Calculated properties

Q: What does r2SCAN give for Heusler compound Ru2CrSi?
A: The energy above hull is 0.0 meV/atom, the cohesive energy is 5.71 eV/atom and the density is 9.23 g/cm³.

Q: What does r2SCAN+U+rVV10 give for Tl2Cu(SeO3)2 (No. 12)?
A: The energy above hull is 39 meV/atom, the density is 6.41 g/cm³ and the formation energy with spin-orbit coupling is -0.852 eV/atom.